Computed values

Q: What does MACE-MPA-0 (machine-learned potential) give for LaCePt<sub>2</sub>In<sub>6</sub> (Amm2, no. 38)?
A: The unit cell volume (Z = 2) is 499.6 Å³ and the volume per atom is 24.98 Å³.